Calculated properties

Task: estimate the TASK result for tetragonal CuHg2GaS4 (I-42m).
Answer: computed difference between the minimum direct gap and the fundamental gap with the TASK functional 0.00 eV

Task: estimate the TASK result for tetragonal NbV3O10 (P-4m2).
Answer: computed difference between the minimum direct gap and the fundamental gap with the TASK functional 0.00 eV